crystal	method	remark	n-type barrier height [eV]	p-type barrier height [eV]
YSb(100)/CaO(100) stack	r2SCAN+rVV10 with HSE06 band edges	this method failed a lab check: a barrier's change between two metals on one substrate	2.27	3.04
HoHg(110)/Ba3MgNb2O9(11-20) stack	r2SCAN+rVV10 with HSE06 band edges	this method failed a lab check: a barrier's change between two metals on one substrate; 4f levels left out	0.108	4.15
RuAl(110)–ML MoSe2 interface	r2SCAN+rVV10 with HSE06 band edges	this method failed a lab check: a barrier's change between two contacts, against spectra	0.810	0.995
V2C(110)/PtS(101) stack	r2SCAN+rVV10 with HSE06 band edges	this method failed a lab check: a barrier's change between two metals on one substrate	0.820	0.746
Si(111)–Zr2Cu interface	r2SCAN with HSE06 band edges	this method failed its lab check	0.24	0.88
MgEr on ZnO(0001)	r2SCAN with HSE06 band edges	this method failed its lab check; 4f levels left out	0.29	2.21
C2/m NbAs2(001) on Ia-3 La2O3(110)	r2SCAN+rVV10 with HSE06 band edges	this method failed a lab check: a barrier's change between two metals on one substrate	1.46	3.45
HoTe(100)/SiO2(001) [P41212] stack	r2SCAN+rVV10 with HSE06 band edges	this method failed a lab check: a barrier's change between two metals on one substrate; 4f levels left out	2.51	5.05